[PBE+D3(BJ)] O9Sb2Si3 (P63/m): unit cell volume (28 atoms) = 381.3 Å³
[BEEF-vdW] CsKSbH (P3m1): unit cell volume = 168.1 Å³, number of atoms in the cell = 4, volume per atom = 42.03 Å³
[r²SCAN+U] Li3Ti2V3O10 (P-1): volume of the unit cell (18 atoms) = 182.3 Å³, volume per atom = 10.13 Å³
[DFT (r2SCAN)] NbP5Sc4 (P63/mmc): unit cell volume (20 atoms) = 361.0 Å³
[DFT (r2SCAN)] InNi2Ta (Fm-3m): unit cell volume = 229.8 Å³, number of atoms in the cell = 16, volume per atom = 14.36 Å³
[DFT-PBEsol] NbO7Y3 (Cmcm): unit cell volume = 563.4 Å³, number of atoms in the cell = 44
[DFT-PBEsol] α-F3Ga: unit cell volume (hexagonal axes) = 281.1 Å³, number of atoms in the cell = 24, volume per atom = 11.71 Å³
[DFT (r2SCAN)] F7Lu2Rb (Cmmm): unit-cell volume (20 atoms) = 298.8 Å³, volume per atom = 14.94 Å³